compound, theory, interface energy [J/m²]
tantalum in contact with InGaAs2(001), DFT (r2SCAN), 0.17
AuSn in contact with 4H-SiC(000-1), DFT (r2SCAN), 1.60
Pt3Sn in contact with germanium(001), DFT (r2SCAN), -0.12
Ag3Sb on 3C-SiC(110), DFT (r2SCAN), 2.28